crystal; symmetry; case; functional; net spin moment of the cell [μB]
tetragonal PtSr2H4; #139; substitutional Rh impurity at the Pt site, 1 out of 5; r2SCAN meta-GGA; 1